Simulation summary

Within PBEsol+DMFT, TaFe2Rh (I4/mmm) is found to have a largest paramagnetic-state d-shell local moment at long times of 1.364 μ_B, a maximum short-time (τ = 0) d-shell moment of 2.181 μ_B and a quasi-particle mass in units of the bare band mass of 2.832.
Mg5NiAu4 (P4/mmm) was studied in r²SCAN, where its bulk modulus B equals 94 GPa.